{"compound": "Ca2InAl", "space_group": "Amm2", "method": "DFT (r2SCAN)", "hyperbolic bandwidth [eV]": 0.61, "average interband ε₂ between 800 and 2500 nm": 18}